Simulation summary

formula	symmetry	theory	remark	result
Sc3Co2Zn	P4/mmm	DFT (r2SCAN)	-	cell volume (Z = 1) 96.83 Å³; volume per atom 16.14 Å³
Co2Pt2Ni3Al7	P4/mmm	DFT-PBEsol	-	cell volume (14 atoms) 172.5 Å³
Mo	Im-3m	vdW-DF2	-	cell volume (2 atoms) 33.59 Å³; volume per atom 16.80 Å³
Ti5CrSb2	I4/mcm	DFT (r2SCAN)	-	cell volume (32 atoms) 567.4 Å³
NaMoO3	P21/c	r²SCAN+U	-	cell volume (Z = 4) 227.4 Å³
beta-Li3TaO4	C2/c	hybrid DFT (HSE06)	-	cell volume (Z = 8) 596.5 Å³
Cd2TeSe	P-4m2	DFT (LDA)	-	cell volume 120.9 Å³; number of formula units Z 1
ordered Cd1.5Mg0.5CoO3	P31m	DFT-PBEsol	not the ground state	cell volume 163.8 Å³; number of atoms in the cell 12
C7H8N2O2	Cc	r²SCAN+rVV10	-	cell volume 662.0 Å³; number of formula units Z 4; volume per atom 8.710 Å³
Sb (elemental antimony)	Fm-3m	SevenNet-0 (machine-learned potential)	-	cell volume (4 atoms) 110.2 Å³; volume per atom 27.55 Å³
InBPSb	P3m1	LAK	-	cell volume 91.27 Å³; number of atoms in the cell 4
SrMoS4	I4_1/amd	hybrid DFT (HSE06)	-	cell volume 705.3 Å³; number of atoms in the cell 24; volume per atom 29.39 Å³
CoP (cobalt monophosphide)	Pnma	DFT-PBEsol	-	cell volume 89.19 Å³; number of formula units Z 4
Sc3Cu4Si2B2	Immm	DFT (r2SCAN)	-	cell volume (22 atoms) 294.1 Å³
Cs2NaSe2	I4/mmm	DFT-PBE	-	cell volume 774.2 Å³; number of atoms in the cell 20
ordered Mg0.6Zn0.4S	I4/mmm	DFT (r2SCAN)	-	cell volume (20 atoms) 341.3 Å³